Li2TlPO4 (I-42m, no. 121) was studied in GGA-PBEsol, where its lowest optical phonon at the zone centre (negative if imaginary) equals 67.46 cm⁻¹, its mean electronic relative permittivity equals 3.747, its long-wavelength refractive index (mean over directions) equals 1.936 and its birefringence (extraordinary less ordinary index) equals -0.018.

C13H15CdI2N5 (P-1, no. 2) was studied in r2SCAN+rVV10, where its mean Bader basin volume (Cd) equals 19.9 Å³, its mean Bader basin volume (C) equals 9.8 Å³, its mean Bader basin volume (N) equals 12.2 Å³, its mean Bader basin volume (H) equals 6.5 Å³ and its mean Bader basin volume (I) equals 52.1 Å³.

Within r²SCAN, RuCuAl2 (Cmme, no. 67) is found to have an electrons per atom (filled shells, Ru 4d) of 7.7, a band centre from the Fermi level (filled shells, Ru 4d) of -2.29 eV, an electrons per atom (filled shells, Cu 3d) of 9.7, a band centre from the Fermi level (filled shells, Cu 3d) of -3.25 eV, an electrons per atom (filled shells, Al 3p) of 2.2 and a band centre from the Fermi level (filled shells, Al 3p) of -3.89 eV.

Within r²SCAN, Co3Te2Se2 (C2/m, no. 12) is found to have a shear modulus of 43.7 GPa, a Young's modulus of 109 GPa, a Poisson ratio of 0.25, a density of 7.50 g/cm³, a hydrostatic bulk modulus of 69.9 GPa and a universal anisotropy index of 0.47.

Within mBEEF, WAg2Ni2 (C2/m) (-2% biaxial strain in the (001) plane) is found to have a density of states within about 0.2 eV of the Fermi level of 0.388 states/eV per atom.

Within GGA-PBEsol, W2P3 (100) (C2/m, no. 12) (10.4 Å slab) is found to have a density of states within about 0.2 eV of the Fermi level of 0.344 states/eV per atom.

Free holes in Bi2ScAlO6 (P2_1/c, no. 14) was studied in HSE06 with spin–orbit coupling, where its Seebeck coefficient at 600 K (doping 1e+18 per cm³) equals 692 μV/K, its Seebeck coefficient at 600 K (doping 1e+19 per cm³) equals 494 μV/K, its Seebeck coefficient at 600 K (doping 1e+20 per cm³) equals 299 μV/K and its Seebeck coefficient at 600 K (doping 1e+21 per cm³) equals 127 μV/K.

Within r²SCAN, YAg2BiS4 (P2/m, no. 10) is found to have a strongest infrared line of 133 cm-1, a strongest infrared line's intensity of 1239 km/mol, a total infrared intensity of 4698 km/mol and a highest polar longitudinal frequency of 272 cm-1.

Ba2Pd2GaAl (Ibam, no. 72) was studied in r2SCAN+rVV10, where its permittivity at 633 nm (ε1) equals -7.2 and its permittivity at 633 nm (ε2) equals 15.

Within r²SCAN, CuZn2GaSe4 (I-4, no. 82) is found to have a formation energy of -0.71 eV/atom.

Within r2SCAN+rVV10 with HSE06 band edges, Fm-3m Au(111) on C2/c Bi2Se3O10(110) (remark: this method failed a lab check: a barrier's change between two metals on one substrate) is found to have a hole barrier of 3.00 eV.

BaPtAgSn2 (P4/nmm, no. 129) was studied in r²SCAN, where its electrons per atom (filled shells, Ba 5p) equals 6.0, its band centre from the Fermi level (filled shells, Ba 5p) equals -13.44 eV, its electrons per atom (filled shells, Pt 5d) equals 9.1, its band centre from the Fermi level (filled shells, Pt 5d) equals -3.40 eV, its electrons per atom (filled shells, Ag 4d) equals 9.8 and its band centre from the Fermi level (filled shells, Ag 4d) equals -4.85 eV.

Within HSE06+BSE, BaNiO3 (P6_3mc, no. 186) is found to have an energy of the lowest bright exciton of 2.771 eV.

LaSe2F (Pm, no. 6) was studied in r2SCAN+rVV10, where its energy above hull equals 114 meV/atom, its cohesive energy equals 5.06 eV/atom and its density equals 5.23 g/cm³.

Within r²SCAN, BiMg2HfO6 (R3, no. 146) is found to have an effective density of valence states at 300 K of 7.9e+20 per cm³, a distance to the next valence band of its spin of 1.58 eV and a distance to the valence top of the other spin of 1.39 eV.

Within revPBE+D3, CaZn2 (Imma, no. 74) is found to have a formation energy of -0.26 eV/atom. Experiment gives CaZn2 (Imma) a formation enthalpy of -22.5 kcal/mol, or -0.325 eV/atom (298 K).

Within HSE06, of the electrons alone, at long wavelengths, Cs2Tl8Al10HfGe9O40 (P-4) is found to have a refractive index of 1.635 and a birefringence of 0.035.

FrAgPaSe3 (Cmcm, no. 63) was studied in r2SCAN+rVV10, where its energy above hull equals 5 meV/atom, its density equals 7.09 g/cm³ and its formation energy with spin-orbit coupling equals -1.337 eV/atom.

Within r²SCAN, Mg6InSn (P4/mmm, no. 123) is found to have a states at Fermi level with spin-orbit coupling of 0.38 per eV per atom.

Pb7CuSn24Te32 (Cm, no. 8) was studied in HSEsol, where its formation energy equals -0.30 eV/atom.

Ba4Pd3Ag (Pmm2, no. 25) was studied in r²SCAN, where its bulk modulus equals 30 GPa.

Within r2SCAN+rVV10 with HSE06 band edges, a Sb_Sn center in Sn3TeSe8 (R-3m, no. 166) is found to have a transition level above valence band (+1/0) of 0.13 eV, a transition level below conduction band (+1/0) of 0.17 eV, a transition level above valence band (0/-1) of 0.26 eV and a transition level below conduction band (0/-1) of 0.05 eV.

RbNdTe4 (P4/nbm) (at 300 K) was studied in r2SCAN+rVV10, where its cubic forces at classical thermal displacements percent of harmonic equals 22, its four phonon percent of heat carrying phonons scattering equals 7 and its tunnelling percent of conductivity equals 8.

Within r²SCAN, Lu3TlC (Pm-3m, no. 221) is found to have an elastic constant (C11) of 214 GPa, an elastic constant (C12) of 34.2 GPa and an elastic constant (C44) of 77.1 GPa.